r2SCAN+rVV10 with HSE06 band edges run on ZrAl3 (001) [I4/mmm]/BAs (110) [F-43m] contact (remark: this method failed a lab check: a barrier's change between two metals on one substrate) finished: Schottky barrier height for electrons = 1.15 eV, Schottky barrier height for holes = 0.60 eV